First-principles data

formula, space group, theory, remark, result
CaPd4Au8, #139, DFT (r2SCAN), -, electric field gradient (EFG) Vzz at calcium nuclei 1.32 ×10²¹ V/m²; Ca quadrupolar asymmetry parameter ηQ 0.00; magnitude of the Ca quadrupole coupling constant 1.30 MHz; position of the highest-frequency peak in the calcium NQR spectrum 0.279 MHz; electric field gradient (EFG) Vzz at palladium nuclei -4.42 ×10²¹ V/m²; Pd quadrupolar asymmetry parameter ηQ 0.53
SrPuO3, #74, DFT (r2SCAN), -, cell volume per atom 15.8 Å3/atom
BaAsSe2, #5, r2SCAN+rVV10 and r2SCAN, -, wavenumber ν̃ of the most intense IR line 252 cm⁻¹; intensity of the strongest IR band 81.6 km/mol; total intensity of the IR-active modes 511 km/mol; frequency of the highest polar LO mode 265 cm⁻¹
monoclinic LaVO4(001) covered by marcasite-type OsSb2(010), -, r2SCAN+rVV10, -, separation work 0.389 J/m2; minimum distance across the interface d_min 2.17 Å; dipole potential step across the interface 0.111 eV
ScHfNb2C4, #160, DFT (r2SCAN), -, cell volume per atom 11.8 Å3/atom
LaRu2PN, #63, DFT (r2SCAN), -, electric field gradient (EFG) Vzz at lanthanum nuclei -3.60 ×10²¹ V/m²; La quadrupolar asymmetry parameter ηQ 0.47; magnitude of the La quadrupole coupling constant 17.9 MHz; position of the highest-frequency peak in the lanthanum NQR spectrum 3.75 MHz; electric field gradient (EFG) Vzz at ruthenium nuclei 5.45 ×10²¹ V/m²; Ru quadrupolar asymmetry parameter ηQ 0.71
Ni9CuSi2, #123, DFT (r2SCAN), -, C11 306 GPa; C12 185 GPa; C13 186 GPa; C33 306 GPa; C44 142 GPa; C66 138 GPa
Zr16.3Si11.7Hf5.3O66.7 glass, -, r2SCAN+rVV10, a learned potential made the glass, mean Z*_Hf 4.81 e; mean Z*_O -2.22 e; mean Z*_Si 3.59 e; mean Z*_Zr 4.93 e